Calculated properties

Crystal	Symmetry	Case	Functional	Remark	Result
Ni2RuInB	P4/mmm	-	DFT-r2SCAN	-	absorption of a small sphere in water (400 to 700 nm) 20 μm²/μm³; absorption of a small sphere in water (700 to 1350 nm) 4.0 μm²/μm³
irarsite (IrAsS)	P213	-	DFT-HSE06	-	calculated least direct gap 2.91 eV; calculated band gap with spin-orbit coupling 2.34 eV
DyMoO4Cl	C2/m, No. 12	-	DFT-HSE06	-	electronic permittivity 3.35; refractive index 1.83; birefringence 0.104; reflectance below the gap 0.086; electronic polarisability 12.6 Å³ per formula unit
La6In2O	Fm-3m, No. 225	-	DFT-r2SCAN	-	formation energy -0.97 eV/atom
θ-aluminum(III) oxide	-	nickel diffusing interstitially, charge state 0	RPA+ on r2SCAN's orbitals	this method missed its lab check	migration barrier (along [0 1 0]) 0.42 eV
AgGa3	Pmm2, No. 25	-	DFT-r2SCAN	-	mean Bader basin volume (Ag) 18.9 Å³; mean Bader basin volume (Ga) 17.6 Å³
Y2Zn6In	P-3m1, No. 164	-	DFT-r2SCAN	-	quadrupole coupling size (In) 76.1 MHz; highest NQR line (In) 12.7 MHz
Ti5NbSn2	I4/mmm, No. 139	-	DFT-r2SCAN	-	unscreened plasma energy of free electrons 2.81 eV; least unscreened plasma energy over polarisations 2.60 eV; lowest plasmon 17.24 eV; plasmonic quality −ε1/ε2 at 633 nm 0.08; sunlight absorbed by an opaque piece 42 %; daylight through a 10 nm film 24 %
Ti2PtIn	P4/mmm, No. 123	-	DFT-r2SCAN	-	states at the Fermi level per eV per atom of its element (Ti 3d) 0.72; states at the Fermi level per eV per atom of its element (Pt 5d) 0.25; states at the Fermi level per eV per atom of its element (In 5s) 0.017; states at the Fermi level per eV per atom of its element (In 5p) 0.28
Sr8MnGe	R3m, No. 160	wavelength: 555, thickness: 10	DFT-r2SCAN	-	least plasma energy over polarisations 0.73 eV; ratio of the second-greatest to the greatest of the three principal plasma energies 1; width of the clear window above the lowest plasmon 0.00 eV; reflectance at 555 nm 50 %; plasmonic quality −ε1/ε2 at 555 nm 0.61; lightness L* 76
AgAl4Si	I4_1/amd, No. 141	-	DFT-r2SCAN	-	formation energy 0.07 eV/atom
amorphous BSiZrOx (B:Si:Zr = 62:26:12)	-	-	r2SCAN+rVV10	a learned potential made the glass	density 2.403 g/cm³; Young's modulus 40.188 GPa; mean coordination of the cations 3.613; mean bond length 1.574 Å; formation energy -2.766 eV/atom
TlEr2Cu3S5	Cmcm, No. 63	-	DFT-r2SCAN	-	nearest neighbours (Cu–S) 2.32 Å; nearest neighbours (Er–S) 2.63 Å; nearest neighbours (Tl–S) 3.23 Å
Rb2SiAs2	Ibam, No. 72	-	Boltzmann equation in r2SCAN	-	share of the lattice thermal conductivity that is tunnelling between modes at 300 K by the Boltzmann equation in r2SCAN 8.01 %; ratio of the best direction's lattice thermal conductivity to the worst's at 300 K by the Boltzmann equation in r2SCAN 3.70; lattice thermal conductivity in its worst direction at 300 K by the Boltzmann equation in r2SCAN 0.67 W/(m K); mean width of the phonons, as a share of their frequency, at 300 K by the Boltzmann equation in r2SCAN 2.75 %; mean lattice thermal conductivity in r2SCAN at 300 K 1.32 W/(m K)
La9In3N2	P-3m1, No. 164	-	DFT-r2SCAN	-	formation energy -0.82 eV/atom
Zn3Al24O40	Cm, No. 8	-	DFT-HSE06	the magnetic order is undecided	largest atomic moment 0.71 μB; magnetisation 0.04 T
BaPt2Al2	I4/mmm, No. 139	-	DFT-r2SCAN	-	states at Fermi level with spin-orbit coupling 0.41 per eV per atom
Sr6SbSe4	Cmcm, No. 63	-	r2SCAN+rVV10	-	net magnetic moment 0.09 μB/atom
CaNi2Sn2	C2/m	-	DFT-r2SCAN	-	states at the Fermi level per eV per atom of its element (Ca 3d) 0.30; states at the Fermi level per eV per atom of its element (Ni 3d) 0.61; states at the Fermi level per eV per atom of its element (Sn 5s) 0.055; states at the Fermi level per eV per atom of its element (Sn 5p) 0.46
Sc14ZrIn	Amm2, No. 38	-	DFT-r2SCAN	-	net magnetic moment 0.07 μB/atom
NaBa3TaO6	R-3c, No. 167	lanthanum dopant on a barium site (La_Ba)	r2SCAN with HSE06 band edges	further charges may be stable	unpaired electrons (charge +1) 0.00; unpaired electrons (charge 0) 1
Ba2Pt	R-3m, No. 166	-	r2SCAN+rVV10	-	rms displacement along one axis at 298 K (Ba) 0.150 Å; rms displacement along one axis at 298 K (Pt) 0.153 Å
wurtzite AlN	P63mc	S on N's site	DFT-HSE06	at or just beyond a band edge in HSE06	transition level above valence band (0/-1) 5.71 eV; transition level below conduction band (0/-1) -0.11 eV
Eu3GdO4Cl4	Pmm2	-	DFT-r2SCAN	-	net magnetic moment 2.08 μB/atom
bismuth sesquioxide	P-42_1c, No. 114	-	DFT-r2SCAN	-	net magnetic moment 0.00 μB/atom
SrIr4Ge6	I-42m, No. 121	-	DFT-r2SCAN	-	reflectance (450 nm) 48 %; reflectance (550 nm) 46 %; reflectance (633 nm) 44 %; reflectance (650 nm) 43 %
LaBi3Te6	P2_1/m, No. 11	(10-2) slab	r2SCAN+rVV10	perhaps lowered by a distortion	surface energy 0.38 J/m2
ordered MoAs0.5P1.5	Cm, No. 8	-	DFT-r2SCAN	-	net magnetic moment 0.00 μB/atom
Ba4O3	P-43m, No. 215	+1.2% biaxial strain in the (111) plane	DFT-PBEsol	-	energy relative to the unstrained cell 1.416 meV/atom; mean in-plane stress, positive in tension 0.607 GPa
LaGdCu2O2S2	P4mm, No. 99	-	DFT-r2SCAN	-	bulk modulus 94 GPa
FeInO3	Pnma, No. 62	-	r2SCAN+U	-	bulk modulus 195 GPa
magnesium monoxide	-	nickel diffusing interstitially, charge state 0	RPA+ on r2SCAN's orbitals	this method missed its lab check	migration barrier (in all three dimensions) 0.51 eV